{"formula": "bis(dimethylamino)germane at 140 °C", "xc": "B3LYP-D3(BJ) saddle energies with OrbMol vibrations in transition-state theory", "common logarithm of the selectivity for the oxide surface": 7.78}